[r²SCAN] Ga2 Na1 Y1 Zn2 in P-3m1: volume = 20.4 Å³ per atom
[PET-OMat-S (machine-learned potential)] SnSi7C2Ge6 in R3m: volume = 19.7 Å³ per atom